| formula | space group | theory | remark | result |
|---|---|---|---|---|
| monoclinic SrLaY2Se4 | P2/m | r²SCAN+rVV10 | - | elastic constant (C11) 124 GPa; elastic constant (C12) 36.7 GPa; elastic constant (C13) 56.5 GPa; elastic constant (C22) 124 GPa; elastic constant (C23) 56.9 GPa; elastic constant (C33) 107 GPa |
| Ba2Sn3Bi2 | C2/m | r²SCAN+rVV10 | - | elastic constant (C11) 58.5 GPa; elastic constant (C12) 26.1 GPa; elastic constant (C13) 17.3 GPa; elastic constant (C22) 43.7 GPa; elastic constant (C23) 32.7 GPa; elastic constant (C33) 64.6 GPa |
| SrCa2Pd6PtB2 | R-3m | DFT-r2SCAN | - | elastic constant (C11) 195 GPa; elastic constant (C12) 82.2 GPa; elastic constant (C13) 65.9 GPa; elastic constant (C33) 223 GPa; elastic constant (C44) 34.7 GPa; elastic constant (C14) 5.7 GPa |
| ZrSn2F8 | C2/m | r²SCAN+rVV10 | elastically unstable | elastic constant (C11) 39.6 GPa; elastic constant (C12) -6.8 GPa; elastic constant (C13) 14.3 GPa; elastic constant (C22) 109 GPa; elastic constant (C23) 12.7 GPa; elastic constant (C33) 24.3 GPa |
| monoclinic Sc4In5Ga2 | P2/m | DFT-r2SCAN | - | elastic constant (C44) 64.9 GPa; elastic constant (C55) 29.6 GPa; elastic constant (C66) 67.6 GPa; elastic constant (C15) -5.1 GPa; elastic constant (C25) -1.2 GPa; elastic constant (C35) 8.1 GPa |
| barite-type barium chromate(VI) | - | DFT-r2SCAN | - | elastic constant (C11) 91.8 GPa; elastic constant (C12) 47.9 GPa; elastic constant (C13) 39.4 GPa; elastic constant (C22) 73.6 GPa; elastic constant (C23) 26.5 GPa; elastic constant (C33) 107 GPa |
| Sc6FeIn2 | P-62m | DFT-r2SCAN | - | elastic constant (C11) 109 GPa; elastic constant (C12) 50.5 GPa; elastic constant (C13) 49.2 GPa; elastic constant (C33) 99.0 GPa; elastic constant (C44) 50.3 GPa |
| orthorhombic Al4As2O9 | Pbam | DFT-r2SCAN | - | elastic constant (C44) 95.7 GPa; elastic constant (C55) 80.6 GPa; elastic constant (C66) 98.8 GPa |
| NbVFe2Sb2 | Pm | DFT-r2SCAN | - | elastic constant (C46) -0.6 GPa |
| cubic Ni4InSe8 | F-43m | DFT-r2SCAN | - | elastic constant (C11) 79.3 GPa; elastic constant (C12) 51.0 GPa; elastic constant (C44) 33.7 GPa |
| orthorhombic CsCuAlF6 | Pnma | DFT-r2SCAN | - | elastic constant (C11) 102 GPa; elastic constant (C12) 31.2 GPa; elastic constant (C13) 18.5 GPa; elastic constant (C22) 132 GPa; elastic constant (C23) 34.3 GPa; elastic constant (C33) 78.5 GPa |
| orthorhombic MgNiSnO4 | Imma | r²SCAN+U | - | elastic constant (C11) 236 GPa; elastic constant (C12) 86.3 GPa; elastic constant (C13) 127 GPa; elastic constant (C22) 306 GPa; elastic constant (C23) 126 GPa; elastic constant (C33) 211 GPa |
| hexagonal Hf4C2BiSe | P-6m2 | DFT-r2SCAN | - | elastic constant (C11) 248 GPa; elastic constant (C12) 113 GPa; elastic constant (C13) 92.2 GPa; elastic constant (C33) 263 GPa; elastic constant (C44) 99.2 GPa |
| triclinic SrZnCr(PO4)2 | P-1 | r²SCAN+U | - | elastic constant (C11) 157 GPa; elastic constant (C12) 76.0 GPa; elastic constant (C13) 58.8 GPa; elastic constant (C22) 129 GPa; elastic constant (C23) 67.4 GPa; elastic constant (C33) 148 GPa |
| cubic LaPd4Si12 | Im-3 | DFT-r2SCAN | - | elastic constant (C11) 153 GPa; elastic constant (C12) 110 GPa; elastic constant (C44) 3.2 GPa |
| tetragonal Ag2ZnSiTe4 | I-4 | r²SCAN+rVV10 | - | elastic constant (C16) 0.0 GPa |
| CdIn4Sb4Se | R3m | r²SCAN+rVV10 | - | elastic constant (C11) 79.7 GPa; elastic constant (C12) 32.4 GPa; elastic constant (C13) 27.7 GPa; elastic constant (C33) 82.9 GPa; elastic constant (C44) 17.8 GPa; elastic constant (C14) -6.9 GPa |
| Y8P3SeS4 | R-3m | DFT-r2SCAN | - | elastic constant (C11) 167 GPa; elastic constant (C12) 45.7 GPa; elastic constant (C13) 62.6 GPa; elastic constant (C33) 146 GPa; elastic constant (C44) 77.6 GPa; elastic constant (C14) -23.8 GPa |
| monoclinic AgInTeSe | Cc | r²SCAN+rVV10 and r²SCAN | - | elastic constant (C44) 19.0 GPa; elastic constant (C55) 18.8 GPa; elastic constant (C66) 8.0 GPa; elastic constant (C15) -1.1 GPa; elastic constant (C25) 1.0 GPa; elastic constant (C35) -0.6 GPa |
| cubic silver(III) fluoride | Im-3 | DFT-r2SCAN | - | elastic constant (C11) 51.8 GPa; elastic constant (C12) 2.0 GPa; elastic constant (C44) 10.3 GPa |
| tetragonal La2Ni3P4 | P-4m2 | DFT-r2SCAN | - | elastic constant (C11) 230 GPa; elastic constant (C12) 81.9 GPa; elastic constant (C13) 81.4 GPa; elastic constant (C33) 193 GPa; elastic constant (C44) 88.6 GPa; elastic constant (C66) 78.1 GPa |
| Sc3Zr2In3 | Immm | DFT-r2SCAN | - | elastic constant (C11) 116 GPa; elastic constant (C12) 66.3 GPa; elastic constant (C13) 64.7 GPa; elastic constant (C22) 129 GPa; elastic constant (C23) 38.1 GPa; elastic constant (C33) 127 GPa |
| Tb7RhI12 | R-3 | r²SCAN+rVV10 | - | elastic constant (C15) -0.8 GPa |
| tetragonal BaZnInSn2 | I-4m2 | DFT-r2SCAN | - | elastic constant (C11) 51.9 GPa; elastic constant (C12) 45.9 GPa; elastic constant (C13) 31.3 GPa; elastic constant (C33) 64.7 GPa; elastic constant (C44) 22.8 GPa; elastic constant (C66) 16.0 GPa |